[r2SCAN] half-Heusler DyPtBi: highest mode slope = 2.7 cm-1/GPa, highest mode Gruneisen parameter = 2.00, least Gruneisen parameter of modes from 50 cm-1 = 2.0, bulk modulus = 99 GPa
[r2SCAN] Hf₂(CN₂)N₂ [P-3m1]: highest mode slope = 5.9 cm-1/GPa, highest mode Gruneisen parameter = 0.50, least Gruneisen parameter of modes from 50 cm-1 = -0.25, bulk modulus = 179 GPa